Computed values

Within HSE06, molybdenum dinitride (MoN2) (P-6m2) is found to have a calculated band gap of 1.25 eV.
Within PBEsol, Be1 Cd2 Hg1 Te4 (I-42m) is found to have a transverse speed of sound in a polycrystal of 1.693 km/s and an elastic Debye temperature of 180.3 K.
Ba4Au2AsP (P2/m) was studied in r²SCAN+rVV10, where its volume equals 36.4 Å³/atom.
Mg2 O7 P1 V1 (Cm) was studied in r2SCAN, where its refractive indices for light polarised (along b) equals 1.770, its refractive indices for light polarised (at θ = 11° from z and φ = 0° from x) equals 1.793 and its refractive indices for light polarised (at θ = 79° from z and φ = 180° from x) equals 1.874.
Within r²SCAN+rVV10 with HSE06 band edges, tetragonal HgCdTe2(001) [zincblende (100)] on trigonal Te(10-10) is found to have a valence offset (film less substrate) of -0.134 eV and a conduction offset (film less substrate) of -0.113 eV.
Within r2SCAN, Ag4 Ca1 (I4/m) is found to have a reflectance (450 nm) of 69 %, a reflectance (550 nm) of 75 %, a reflectance (633 nm) of 76 % and a reflectance (650 nm) of 76 %.
Ba6 Lu2 Mo3 O18 (R-3m) was studied in r²SCAN shifted to the HSE06 gap, where its refractive index at long wavelengths equals 2.19, its electronic permittivity equals 4.78, its refractive index at 589 nm equals 2.27, its birefringence at long wavelengths equals 0.054, its birefringence at 589 nm equals 0.058 and its Abbe number equals 18.
Ag2 Br8 Sr3 (C2/m) was studied in r²SCAN+rVV10, where its electron mass (along b) equals 0.36 m_e, its electron mass (at 18° from a) equals 0.55 m_e and its electron mass (at 18° from the normal to the ab plane) equals 0.61 m_e.
Ag2 Co1 Ni1 (P-6m2) was studied in EAM (force field), where its shear modulus (Hill average) equals 40.62 GPa, its Young's modulus (Hill average) equals 110.7 GPa, its elastic constant C11 equals 200.9 GPa, its elastic constant C12 equals 120.0 GPa, its elastic constant C13 equals 92.16 GPa and its elastic constant C33 equals 201.4 GPa.
tetragonal CuInS2(110) on tetragonal Ga2AsP(100) [zincblende (110)] was studied in r²SCAN+rVV10 (remark: not checked against measurements), where its valence offset (film less substrate) equals 0.05 eV and its conduction offset (film less substrate) equals -0.98 eV.
B2 Ba1 Ir2 (I4/mmm) was studied in HSE06 + SOC, where its undoped Seebeck coefficient with scattering by density of states (300 K) equals 3 μV/K, its undoped Seebeck coefficient with scattering by density of states (600 K) equals 5 μV/K and its undoped Seebeck coefficient with scattering by density of states (900 K) equals 7 μV/K.
Within r2SCAN, Bi2 Pd3 Pt1 (Immm) is found to have a shear modulus of 21.7 GPa, a Young's modulus of 61.6 GPa, a Poisson ratio of 0.42, a density of 13.4 g/cm³, a hydrostatic bulk modulus of 121 GPa and a universal anisotropy index of 0.91.